Simulation summary

Crystal; Symmetry; Method; Result
MgN4Ti3; Cmmm, orthorhombic; r2SCAN; "intermediate principal plasma energy normalized to the largest 1; flat-surface absorptance averaged over the solar spectrum 49 %; visible light transmittance of a film 200 nm thick 2 %; quasi-static Q_LSPR (−ε1/ε2) at 555 nm 0.00; R(555 nm) 19 %; reflectance contrast between polarisations at 555 nm 5 points"
Au2Mg7Pt2; Imm2, orthorhombic; r2SCAN; "intermediate principal plasma energy normalized to the largest 0.90; flat-surface absorptance averaged over the solar spectrum 25 %; visible light transmittance of a film 10 nm thick 30 %; quasi-static Q_LSPR (−ε1/ε2) at 633 nm 1.15; R(633 nm) 73 %; reflectance contrast between polarisations at 633 nm 9 points"
SrMg3Hg2; P6/mmm; r2SCAN; "intermediate principal plasma energy normalized to the largest 0.80; flat-surface absorptance averaged over the solar spectrum 26 %; visible light transmittance of a film 10 nm thick 33 %; quasi-static Q_LSPR (−ε1/ε2) at 350 nm 0.90; R(350 nm) 60 %; reflectance contrast between polarisations at 350 nm 5 points"